First-principles data

r²SCAN with spin–orbit coupling run on Rb2N3I (P4/mbm), free holes finished: 900 K Seebeck coefficient when doped to 1e+18 carriers per cubic centimeter = 801 μV K⁻¹, 900 K Seebeck coefficient when doped to 1e+19 carriers per cubic centimeter = 603 μV K⁻¹, 900 K Seebeck coefficient when doped to 1e+20 carriers per cubic centimeter = 404 μV K⁻¹, 900 K Seebeck coefficient when doped to 1e+21 carriers per cubic centimeter = 205 μV K⁻¹
r2SCAN meta-GGA run on SnPb3MgS5 (R3m), uniaxial strain ∥ [0001]: -3.6% finished: mean transverse strain ε_trans = 1.270 %
HSE06 with spin–orbit coupling run on In2MgGeN4 (I-42m), free holes finished: 900 K Seebeck coefficient when doped to 1e+18 carriers per cubic centimeter = 793 μV K⁻¹, 900 K Seebeck coefficient when doped to 1e+19 carriers per cubic centimeter = 595 μV K⁻¹, 900 K Seebeck coefficient when doped to 1e+20 carriers per cubic centimeter = 399 μV K⁻¹, 900 K Seebeck coefficient when doped to 1e+21 carriers per cubic centimeter = 218 μV K⁻¹
optB88-vdW run on RuHfGe (P-6m2) finished: formation enthalpy = -0.48 eV per atom
HSE06 hybrid DFT run on ordered MgTe0.5Se0.5 (R-3m) finished: theoretical Eg^dir = 2.10 eV, theoretical band gap including spin-orbit coupling = 0.86 eV, theoretical lowest direct energy gap with spin–orbit effects = 1.85 eV
r2SCAN meta-GGA run on K2PbRh2O6 (C2/m) finished: average Bader charge of K = 0.85 e, average Bader charge of Pb = 1.88 e, average Bader charge of Rh = 1.35 e, average Bader charge of O = -1.05 e
GW (G0W0@r²SCAN) run on LiNbO3-type zinc tin trioxide (R3c) finished: theoretical bandgap = 3.57 eV [measured: band gap 3.4 eV]
HSE06 hybrid DFT run on Mn2CaSr3O8 (P4mm), (001)-oriented surface, outermost layer O, subsurface Sr, MnO2 and Sr, from the bulk band edges finished: surface ionization potential = 4.53 eV